Simulation summary

Sc3Co4P4 (space group Immm) / GGA-PBEsol / net moment 0.00 μB per atom
SnNbMoO6 (space group P42nm) / r2SCAN+U / net moment 0.00 μB per atom